Computed values

crystal; symmetry; method; formation enthalpy [eV atom⁻¹]
KCuTiSe₃; No. 63; hybrid DFT (HSE06); -1.09
NH4In2I3; P-42m; rev-vdW-DF2; -0.44